First-principles data

We ran r2SCAN with spin–orbit coupling on PtSnSe [Pca21] (remark: The undoped crystal's own electrons and holes change the coefficient by 10 μV/K or more up to 10¹⁹ per cm³ at 600 K and up to 10²⁰ at 900 K, and the second set's often at heavier doping and lower temperature too. Those values, of which some even have their sign reversed, hang on the gap, and on giving electrons and holes the same relaxation time. r2SCAN usually makes a gap too narrow. HSE06 gives these bands a gap of 0.67 eV) and found that its undoped electrical conductivity over relaxation time along the c axis at 300 K is 0.00046 ×10¹⁸ per Ω m s, its undoped electrical conductivity over relaxation time along the c axis at 600 K is 0.13 ×10¹⁸ per Ω m s and its undoped electrical conductivity over relaxation time along the c axis at 900 K is 1.1 ×10¹⁸ per Ω m s.
When Ga2Sr3P4 [Pnnm, no. 58] is calculated with r2SCAN with spin–orbit coupling (remark: The undoped crystal's own electrons and holes change the coefficient by 10 μV/K or more up to 10¹⁹ per cm³ at 900 K, and the second set's often at heavier doping and lower temperature too. Those values hang on the gap, and on giving electrons and holes the same relaxation time. r2SCAN usually makes a gap too narrow. HSE06 gives these bands a gap of 1.20 eV), the 600 K thermoelectric power (TEP) without doping is -159 uV/K and the 900 K thermoelectric power (TEP) without doping is -152 uV/K.
When MnMgCaO4F [C2/c, no. 15] is calculated with r2SCAN+U, the effective electron mass in the b direction is 1.8 m₀, the effective mass m_n* for electrons 10° away from the a axis is 3.5 m₀ and the electron effective mass m_e* at 10° from the (001) normal is 8.8 m₀.
We ran r2SCAN meta-GGA on Ni2ZrSi3 [I4/mmm, no. 139] (remark: metallic, and in good metals electrons carry most of the heat) and found that its Pugh's ratio B/G is 1.65, its longitudinal wave velocity is 7.34 km s⁻¹, its S-wave velocity V_S is 4.25 km s⁻¹, its average sound speed v_avg is 4.71 km s⁻¹, its Debye characteristic temperature is 583 K and its minimum lattice thermal conductivity is 1.5 W/(m·K).
We ran r2SCAN meta-GGA on AlInSr6 [I4/mmm, no. 139] and found that its electric field gradient asymmetry η at the indium nucleus is 0.00 and its electric field gradient asymmetry η at the aluminum nucleus is 0.00.
When Li(H2SeO3)(HSeO3) [Pc] is calculated with r2SCAN meta-GGA, the average vibrational frequency of the lithium atoms is 307 cm⁻¹, the average vibrational frequency of the hydrogen atoms is 1552 cm⁻¹, the average vibrational frequency of the selenium atoms is 242 cm⁻¹ and the average vibrational frequency of the oxygen atoms is 425 cm⁻¹.
When electron carriers in yttrium pyrosilicate [Pnma, no. 62] is calculated with r2SCAN with spin–orbit coupling, the Seebeck coefficient at 300 K and a carrier concentration of 1e+18 cm⁻³ is -400 uV/K, the Seebeck coefficient at 300 K and a carrier concentration of 1e+19 cm⁻³ is -209 uV/K, the Seebeck coefficient at 300 K and a carrier concentration of 1e+20 cm⁻³ is -68 uV/K and the Seebeck coefficient at 300 K and a carrier concentration of 1e+21 cm⁻³ is -18 uV/K.
We ran r2SCAN+rVV10 on AgFr4Br3 [Cmmm, no. 65] and found that its E_above_hull is 115 meV/atom, its mass density is 5.07 g/cm³ and its DFT+SOC formation energy is -1.381 eV atom⁻¹.
We ran r2SCAN meta-GGA on In3Y10As3 [P-62m, no. 189] and found that its Y-4d N(E_F) per eV per Y atom is 0.45, its In-5s N(E_F) per eV per In atom is 0.008, its In-5p N(E_F) per eV per In atom is 0.19, its As-4s N(E_F) per eV per As atom is 0.005 and its As-4p N(E_F) per eV per As atom is 0.040.
When SrNiPtGe2 [I-4m2] is calculated with r2SCAN meta-GGA, the lightness (L*) is 69, the a* is 2, the colour coordinate b* is -8 and the chroma (C*_ab) is 8.
We ran r2SCAN+U on FeAuO3 [C2/m] and found that its elastic shear modulus is 35.1 GPa, its Young's modulus E is 96.7 GPa, its Poisson's ratio ν is 0.38, its mass density is 8.03 g/cm³, its bulk modulus is 102 GPa and its universal anisotropy factor A_U is 11.
We ran HSE06 with spin–orbit coupling on electron carriers in NbBa2N3 [C2/c, no. 15] and found that its peak τ-scaled power factor σS²/τ at 300 K is 5.8 ×10¹⁰ W/(m K² s), its peak τ-scaled power factor σS²/τ at 600 K is 12 ×10¹⁰ W/(m K² s) and its peak τ-scaled power factor σS²/τ at 900 K is 22 ×10¹⁰ W/(m K² s).
We ran PBEsol+DMFT on NbNi7 [Fm-3m] (on the lattice of NbRh7) and found that its largest paramagnetic-state d-shell local moment at long times is 0.637 μ_B, its max. instantaneous d moment is 1.805 μ_B and its QP mass enhancement is 2.315.
We ran r2SCAN meta-GGA on Ti3CaO7 [Pnma, no. 62] and found that its rms displacement of Ca along the a axis at 298 K is 0.091 Å, its rms displacement of Ca along the b axis at 298 K is 0.085 Å, its √⟨u_c²⟩ of Ca at 298 K is 0.099 Å, its rms displacement of Ti along the a axis at 298 K is 0.092 Å, its rms displacement of Ti along the b axis at 298 K is 0.065 Å and its √⟨u_c²⟩ of Ti at 298 K is 0.066 Å.
We ran r2SCAN+rVV10 on MgRb2Se2 [Ibam, no. 72] and found that its zz component of the Rb electric-field-gradient tensor in its principal axis system is -2.89 ×10²¹ V/m², its electric field gradient asymmetry η at the rubidium nucleus is 0.34, its absolute value of eQV_zz/h at the rubidium nucleus is 9.33 MHz, its highest Rb NQR frequency is 4.75 MHz, its zz component of the Mg electric-field-gradient tensor in its principal axis system is -0.60 ×10²¹ V/m² and its electric field gradient asymmetry η at the magnesium nucleus is 0.05.
We ran r2SCAN meta-GGA on AgLaCaF6 [P3, no. 143] and found that its electron density-of-states effective mass is 0.73 m₀, its N_C (300 K) is 1.6e+19 per cm³, its energy difference between the first and second conduction bands is 1.35 eV, its valence-band hole effective mass is 23 m₀, its valence band DOS mass is 23 m₀ and its N_V (300 K) is 2.8e+21 per cm³.
We ran r2SCAN+rVV10 on the (001) surface of Ba5Se4S [Immm] (ending in half a plane of BaS over BaSe) and found that its specific surface energy is 0.67 J m-2.
When Zr2TiNi3PdAs4 [Pm] is calculated with r2SCAN meta-GGA, the Zr-4d N(E_F) per eV per Zr atom is 0.27, the Ti-3d N(E_F) per eV per Ti atom is 0.61, the Ni-3d N(E_F) per eV per Ni atom is 0.20, the Pd-4d N(E_F) per eV per Pd atom is 0.098, the As-4s N(E_F) per eV per As atom is 0.006 and the As-4p N(E_F) per eV per As atom is 0.075.
We ran rev-vdW-DF2 on AgScTe2 [R3m, no. 160] and found that its energy difference ΔE with respect to the P-3m1 phase is 10.18 meV/atom.
We ran r2SCAN meta-GGA on CsTe2O6 [Fd-3m, no. 227] and found that its ε_2^inter(0.5 eV) is 13, its ε_2^inter(0.75 eV) is 12, its ε_2^inter(1 eV) is 16, its ε_2^inter(1.25 eV) is 9.8, its ε_2^inter(1.5 eV) is 3.6 and its ε_2^inter(2 eV) is 0.77.
When amorphous Ti-Ta-Nb-O (cation ratio Ti:Ta:Nb = 37:33:30) is calculated with r2SCAN+rVV10 (remark: a learned potential made the glass; this method failed its lab check; its conductivities tend to be low), the κ_AF(300 K) is 0.801 W/(m·K) and the thermal diffusivity (300 K) is 0.349 mm²/s.
We ran HSE06 hybrid DFT on a hydrogen interstitial in AgYSe2 [P212121, no. 19] and found that its E(+1/-1) - E_VBM is 1.18 eV and its E_CBM - E(+1/-1) is 0.87 eV.
When Ag2CdGeTeSe3 [Cm] is calculated with HSE06 with spin–orbit coupling, the intrinsic σ/τ at 600 K is 0.0059 ×10¹⁸ per Ω m s and the intrinsic σ/τ at 900 K is 0.096 ×10¹⁸ per Ω m s.
We ran r2SCAN meta-GGA on PtRh2Mg3GdLa2 [Amm2, no. 38] and found that its N(E_F) is 0.56 per eV per atom.